Simulation summary

compound	space group	functional	ordinary refractive index at 589 nm	refractive index along the c axis at 589 nm
Bi5Al3Cl12	R-3c	r2SCAN shifted to the HSE06 gap + SOC	2.41	2.69